Calculated properties

HgRb₂F₆ (Fm3̄m) by HSE06 => calculated bandgap energy 2.42 eV